PBEsol+DMFT run on cubic Co5NiSe8 [F-43m] finished: Sommerfeld coefficient γ = 32.93 mJ/(mol K²)
r2SCAN+rVV10 run on Ca5Sb4 [Cmce] finished: energy above hull (E_hull) = 0.0 meV atom⁻¹, cohesive energy (E_coh) = 3.66 eV per atom, Fermi-level density of states = 0.05 per eV per atom, bare electronic specific heat coefficient γ = 1.17 mJ/(mol K²), D_calc = 4.19 g/cm³, spin-orbit-corrected formation energy per atom = -1.191 eV per atom